crystal	symmetry	method	E_f [eV/atom]
AgSbSeS	R3m	DFT-HSE06	-0.18
InNaK2I4	P2/m	r2SCAN+rVV10	-1.31
Ga2AuBaGe	I-4m2	DFT-r2SCAN	-0.51
Ga2PtLa	Cmcm	DFT-r2SCAN	-0.97
InAgBa3	Cmcm	r2SCAN+rVV10	-0.31
MgAlSb	R-3	r2SCAN+rVV10	-0.11
Ir2CaO6	P-31m	DFT-r2SCAN	-1.40
ZnMg2O3	I4/mmm	DFT-r2SCAN	-2.50